Simulation summary

Ba3Al(BO3)3 (R-3) | r2SCAN shifted to the HSE06 gap | ordinary index no at 589 nm (E ⊥ c) 1.78 | index of refraction for c-polarized light (589 nm) 1.77